crystal	space group	case	method	remark	result
triclinic Al4TeSeS2Br4	P1, triclinic	-	r²SCAN+D4	-	calculated E_gap 3.44 eV
tetragonal CuK4CsO2Se	P4/mmm, tetragonal	-	HSE06	-	calculated E_gap 2.56 eV
orthorhombic RhAlCa2O5	Cmc2_1, orthorhombic	-	r²SCAN	-	formation energy from the elements -2.62 eV per atom
orthorhombic Lu3Gd5O12	I2_12_12_1, orthorhombic	at 600 K	r²SCAN	-	phonon frequency below which 50% of the heat is carried for a grain size of 100 nm 57 cm⁻¹; phonon frequency below which 90% of the heat is carried for a grain size of 100 nm 133 cm⁻¹
ScCrRh4Ga2	P4/mmm	-	r²SCAN+SOC	-	MAE density 0.14 MJ/m³; magnetocrystalline energy 0.10 meV per magnetic atom
tetragonal CdPbBr4	I4_1/a, tetragonal	-	HSE06	-	calculated E_gap 4.24 eV
Cu5Si2S	P-1	-	r²SCAN	-	calculated E_gap 0.00 eV
Nb5Bi4	I4/m	-	r²SCAN	-	unscreened Drude plasma energy 2.52 eV; lowest-energy plasmon 18.21 eV; fraction of incident sunlight absorbed by an opaque specimen 45 %; luminous transmittance of a 10 nm thick film 24 %; spectral extent of optical hyperbolicity 0.00 eV; average interband dielectric loss factor ε″ over the 800–2500 nm band 37
orthorhombic InAsS3	Cmc2_1, orthorhombic	arsenic self-interstitial	r²SCAN+rVV10 with HSE06 band edges	further charges may be stable	(3+/1+) charge transition level above the VBM 0.77 eV; (3+/1+) charge transition level below the CBM 0.73 eV; (1+/1-) charge transition level above the VBM 1.03 eV; (1+/1-) charge transition level below the CBM 0.47 eV
cubic YB12	Fm-3m, cubic	(111) surface plane, terminated by 6 B, with 3 B beneath and, on the other side, terminated by 3 B, with Y beneath	r²SCAN	-	mean E_surf 3.05 J m-2; tensile surface stress averaged over both faces and all in-plane directions 0.8 N/m
strontium oxide (100)/magnesium indium sulfide (100) stack, fit 2	-	-	r²SCAN+rVV10 with HSE06 band edges	-	valence-band edge of SrO above that of MgIn2S4 1.37 eV; conduction-band edge of SrO above that of MgIn2S4 3.41 eV
tetragonal PdMoTiTa	P4mm, tetragonal	+1.5% shear strain between [100] and [001]	PBEsol+DMFT	-	calculated E_gap 0.00 eV
triclinic RhAgF6	P-1, triclinic	-	r²SCAN	-	pressure coefficient of the band gap dE_g/dP -0.2 meV/GPa; calculated band-gap deformation potential dE_g/d ln V 0.01 eV; calculated slope of the minimum direct gap vs. ln(V/V_0) -0.20 eV; d ln μ/d ln V of the magnetic moment μ -0.01; bulk modulus of elasticity 28.3 GPa
monoclinic C2H10Cl2N2O	P2_1/c, monoclinic	-	r²SCAN+rVV10	-	calculated E_g^dir 5.99 eV
orthorhombic WB2	Pmmn, orthorhombic	(210) surface plane	r²SCAN	-	vacuum work function 4.08 eV
triclinic GaYI2Cl2	P-1, triclinic	-	BEEF-vdW	-	formation energy from the elements -1.61 eV per atom